Simulation summary

- Sr4AgAu3 (space group Pmm2): r2SCAN C44 22.6 GPa, C55 17.6 GPa, C66 21.0 GPa
- Y2PdAgGa4 (space group No. 38): r2SCAN C11 158 GPa, C12 77.0 GPa, C13 47.9 GPa, C22 176 GPa, C23 54.0 GPa, C33 186 GPa
- Engel's salt (KMgH9C2O10): r2SCAN C44 27.7 GPa, C55 22.1 GPa, C66 20.1 GPa, C14 -3.8 GPa, C15 6.4 GPa, C16 -0.2 GPa
- Rh4SnAs3 (space group Pm): r2SCAN C11 247 GPa, C12 150 GPa, C13 124 GPa, C22 219 GPa, C23 126 GPa, C33 213 GPa
- CuGe3P4 (space group Pmn21): r2SCAN C11 157 GPa, C12 62.7 GPa, C13 56.6 GPa, C22 133 GPa, C23 31.5 GPa, C33 162 GPa
- CuGaGeS4 (space group No. 82): r2SCAN C11 78.9 GPa, C12 35.7 GPa, C13 39.7 GPa, C33 85.0 GPa, C44 44.3 GPa, C66 47.6 GPa
- BaLaAlS4 (space group No. 11): r2SCAN+rVV10 (remark: elastically unstable) C11 85.7 GPa, C12 22.3 GPa, C13 33.4 GPa, C22 77.7 GPa, C23 19.2 GPa, C33 99.9 GPa
- NiRhBO5 (space group No. 2): r2SCAN+U C44 97.9 GPa, C55 99.3 GPa, C66 98.0 GPa, C14 14.1 GPa, C15 36.8 GPa, C16 -28.7 GPa
- LaFe2In (space group No. 51): r2SCAN C44 36.2 GPa, C55 3.3 GPa, C66 67.2 GPa
- Ba2Cu2Se2S (space group No. 12): r2SCAN+rVV10 C46 2.6 GPa
- Y2MgCoC (space group P4/mmm): r2SCAN C11 180 GPa, C12 16.9 GPa, C13 37.3 GPa, C33 238 GPa, C44 57.0 GPa, C66 21.9 GPa
- Ag5InF8 (space group No. 12): r2SCAN C11 50.3 GPa, C12 34.7 GPa, C13 37.0 GPa, C22 93.6 GPa, C23 54.4 GPa, C33 75.3 GPa
- PtAu (space group R-3m): r2SCAN C11 314 GPa, C12 167 GPa, C13 165 GPa, C33 272 GPa, C44 27.4 GPa, C14 -9.9 GPa
- Ca2HfNbN4 (space group No. 10): r2SCAN C11 411 GPa, C12 93.7 GPa, C13 87.4 GPa, C22 404 GPa, C23 90.0 GPa, C33 381 GPa
- Ca4InSnP2 (space group Amm2): r2SCAN+rVV10 C44 18.5 GPa, C55 16.0 GPa, C66 16.4 GPa
- MnTaS4 (space group No. 10): r2SCAN+rVV10 C11 127 GPa, C12 22.9 GPa, C13 13.9 GPa, C22 128 GPa, C23 11.5 GPa, C33 39.3 GPa